{"compound": "AlBa3", "space_group": "#62", "method": "r²SCAN", "magnetic moment per atom [μ_B/atom]": 0.25}
{"compound": "L12 Al3Dy", "method": "r²SCAN", "Dy-site V_zz [×10²¹ V/m²]": 0.00, "Al-site V_zz [×10²¹ V/m²]": 2.12, "electric field gradient asymmetry η at the aluminum nucleus": 0.00, "Al quadrupolar coupling magnitude [MHz]": 7.50, "maximum aluminum nuclear quadrupole resonance (NQR) frequency [MHz]": 2.25}
{"compound": "Ba3InCmS6", "space_group": "#167", "method": "r²SCAN+rVV10", "mean net atomic charge of Ba from Bader analysis [e]": 1.49, "mean net atomic charge of In from Bader analysis [e]": 1.39, "Bader partial charge averaged over Cm sites [e]": 1.82, "mean net atomic charge of S from Bader analysis [e]": -1.28}
{"compound": "GeO6Se2", "space_group": "#205", "system": "antimony at the germanium position", "method": "r²SCAN with HSE06 band edges", "remark": "further charges may be stable", "300 K emission peak width (FWHM) for capture of a VBM hole by the -1 charge state [eV]": 0.70}
{"compound": "bromellite (beryllia)", "system": "pair made of fluorine at the oxygen position and fluorine at the oxygen position", "method": "HSE", "metastable (-/2-) level relative to the valence band maximum [eV]": 8.23, "metastable (-/2-) level's depth below the conduction band minimum [eV]": 1.35}
{"compound": "1T-zirconium diselenide", "system": "fluorine at the selenium position", "method": "DD-RSH-CAM", "remark": "further charges may be stable", "(+/0) level relative to the valence band maximum [eV]": 0.99, "(+/0) level's depth below the conduction band minimum [eV]": 0.00}
{"compound": "O16Sn7Ti", "space_group": "#71", "method": "r²SCAN", "average linear TEC at T = 100 K [ppm/°C]": 0.9, "average linear TEC at T = 200 K [ppm/°C]": 2.6, "average linear TEC at T = 300 K [ppm/°C]": 3.9, "average linear TEC at T = 400 K [ppm/°C]": 4.6, "average linear TEC at T = 500 K [ppm/°C]": 5.0, "average linear TEC at T = 700 K [ppm/°C]": 5.5}
{"compound": "Al2Ba3Bi4", "space_group": "#15", "method": "r²SCAN+rVV10", "Pugh's ductility index (B/G)": 2.32, "longitudinal sound velocity [km/s]": 2.81, "v_t [km/s]": 1.47, "v_m [km/s]": 1.65, "characteristic Debye temperature Θ [K]": 146, "minimum phonon thermal conductivity [W m⁻¹ K⁻¹]": 0.28}
{"compound": "BaO8P2Zn2", "space_group": "#14", "method": "r²SCAN", "energy above hull (E_hull) [meV/atom]": 0.0, "cohesive energy of the solid [eV per atom]": 5.16, "crystal density [g/cc]": 3.96}
{"compound": "Cd2Te3Zn", "space_group": "#9", "system": "tellurium-on-zinc antisite", "method": "r²SCAN+rVV10 with HSE06 band edges", "(2+/+) level relative to the valence band maximum [eV]": 0.13, "(2+/+) level's depth below the conduction band minimum [eV]": 1.64, "(+/0) level relative to the valence band maximum [eV]": 0.56, "(+/0) level's depth below the conduction band minimum [eV]": 1.21, "(0/-) level relative to the valence band maximum [eV]": 1.31, "(0/-) level's depth below the conduction band minimum [eV]": 0.46}
{"compound": "Ca5O6V", "space_group": "#12", "method": "r²SCAN+U", "hole effective mass at 9 degrees from the direction perpendicular to the bc plane [mₑ]": 8.0, "hole band mass in a direction inclined at 9° to [001] [mₑ]": 17, "m*_h,b [mₑ]": 19}
{"compound": "ClCs3F2", "space_group": "#164", "method": "GGA-PBEsol", "second-order elastic constant C33 [GPa]": 30.81, "second-order elastic constant C44 [GPa]": 13.08, "Voigt-Reuss-Hill Poisson ratio ν_VRH": 0.314, "longitudinal wave speed c_L in a polycrystal [km/s]": 2.760, "shear sound speed (polycrystalline) [km/s]": 1.439, "elastic Debye temperature θ_D [K]": 153.4}
{"compound": "AsGa2In2Sb3", "space_group": "#5", "method": "HSE", "volume per atom [Å³ per atom]": 30.2}
{"compound": "pyrite-type rhodium diselenide", "method": "r²SCAN", "Rh-site V_zz [×10²¹ V/m²]": -2.44, "electric field gradient asymmetry η at the rhodium nucleus": 0.00, "Se-site V_zz [×10²¹ V/m²]": 19.7, "electric field gradient asymmetry η at the selenium nucleus": 0.00}
{"compound": "Ga4Ir3La2Ni", "space_group": "#115", "method": "r²SCAN", "La 5d contribution to N(E_F) in states per eV per La atom": 0.58, "La 4f contribution to N(E_F) in states per eV per La atom": 0.088, "Ni 3d contribution to N(E_F) in states per eV per Ni atom": 0.51, "Ir 5d contribution to N(E_F) in states per eV per Ir atom": 0.47, "Ga 4s contribution to N(E_F) in states per eV per Ga atom": 0.061, "Ga 4p contribution to N(E_F) in states per eV per Ga atom": 0.39}
{"compound": "Ba(AsF6)F", "space_group": "P-1", "system": "K on Ba's site, in the growth that favours it most", "method": "r²SCAN with HSE06 band edges", "formation energy (charge +1, Fermi level at VBM) [eV]": 1.13, "formation energy (charge 0, Fermi level at VBM) [eV]": 1.67, "formation energy (charge -1, Fermi level at VBM) [eV]": 3.22}
{"compound": "SrO (100)/BaGeF6 (10-10) heterostructure", "method": "r²SCAN+rVV10 with HSE06 band edges", "valence band step from BaGeF6 to SrO [eV]": 4.90, "conduction band step from BaGeF6 to SrO [eV]": 1.12}
{"compound": "Rb2LiCmBr6", "space_group": "#225", "method": "r²SCAN+rVV10", "effective DOS N_v (T = 300 K) [per cm³]": 5.5e+20, "valence-band separation E_v1 − E_v2 within the VBM spin channel [eV]": 0.00, "absolute energy difference between the majority- and minority-spin VBMs [eV]": 0.10}
{"compound": "marcasite-type iron diselenide", "system": "arsenic at the selenium position", "method": "r²SCAN with HSE06 band edges", "remark": "further charges may be stable", "unpaired electron count at charge 0": 1, "unpaired electron count at charge -1": 0.00}
{"compound": "CuSi2W", "space_group": "#11", "method": "r²SCAN", "volume per atom [Å³ per atom]": 14.3}
{"compound": "Al5InAs6", "space_group": "P-31m", "system": "-1% uniaxial strain along [1-100]", "method": "HSE03", "calculated E_gap [eV]": 0.00}
{"compound": "Li6VCl8", "space_group": "Fm-3m", "method": "r²SCAN+U", "magnetic moment per atom [μ_B/atom]": 0.00}
{"compound": "CdSe (000-1)–Zr3Cu4Si2 interface", "method": "r²SCAN", "specific interfacial energy [J/m^2]": -0.26}
{"compound": "CeCl6In2Li", "space_group": "#12", "method": "r²SCAN+U", "valence-band separation E_v1 − E_v2 within the VBM spin channel [eV]": 0.90, "absolute energy difference between the majority- and minority-spin VBMs [eV]": 0.92}
{"compound": "In3Sc2Se6Y", "space_group": "#12", "method": "r²SCAN+rVV10", "valence-band separation E_v1 − E_v2 [eV]": 1.55}
{"compound": "Pd (110)/YScO3 (100) interface", "method": "r²SCAN+rVV10 with HSE06 band edges", "remark": "this method failed a lab check: a barrier's change between two metals on one substrate", "Schottky barrier Φ_n [eV]": 3.26, "Schottky barrier Φ_p [eV]": 3.05}
{"compound": "Ca6Pd5Rh", "space_group": "#65", "method": "r²SCAN", "spectral width of the indefinite-permittivity range [eV]": 0.00, "absorptive part ε_2 of the interband dielectric function averaged from 800 to 2500 nm": 38}
{"compound": "Ge2Ti8V", "space_group": "#12", "method": "r²SCAN", "Ti 3d orbital occupancy per atom": 2.9, "occupied Ti 3d band center relative to the Fermi level [eV]": -1.33, "V 3d orbital occupancy per atom": 3.9, "occupied V 3d band center relative to the Fermi level [eV]": -1.38, "Ge 4s orbital occupancy per atom": 1.4, "occupied Ge 4s band center relative to the Fermi level [eV]": -9.15}
{"compound": "Cu3Mn4ThO12", "space_group": "Im-3", "method": "r²SCAN+U", "bare Drude plasma energy [eV]": 2.52, "absorptance averaged over the solar spectrum in the opaque limit [%]": 74, "visible light transmittance of a 10 nm film [%]": 75, "absorptive part ε_2 of the interband dielectric function averaged from 800 to 2500 nm": 4.0}
{"compound": "K2SrSnCl6", "space_group": "R3", "method": "r²SCAN+rVV10", "heat of formation [eV per atom]": -2.12}
{"compound": "BaSrTiO4", "space_group": "I4mm", "system": "electrons", "method": "HSE06 + SOC", "thermoelectric power (TEP) at 900 K with doping of 1e+18 per cubic centimetre [μV K⁻¹]": -635, "thermoelectric power (TEP) at 900 K with doping of 1e+19 per cubic centimetre [μV K⁻¹]": -437, "thermoelectric power (TEP) at 900 K with doping of 1e+20 per cubic centimetre [μV K⁻¹]": -239, "thermoelectric power (TEP) at 900 K with doping of 1e+21 per cubic centimetre [μV K⁻¹]": -60}
{"compound": "AgHf4S8", "space_group": "#166", "method": "r²SCAN", "maximum ρλ over the transport axes [×10⁻¹⁶ Ω m²]": 254}